Simulation summary

DD-r2SCANH with spin-orbit coupling predicts that trigonal Br9 Cs3 Sn2 (space group P3m1) has a DD-r²SCANH direct–fundamental gap difference Eg,dir − Eg of 0.14 eV.

r2SCAN+D4 predicts that triclinic C8H6O4S2 (space group P-1) has a ρ of 1.79 g cm⁻³ and an energy above the convex hull of competing phases of 176 meV atom⁻¹.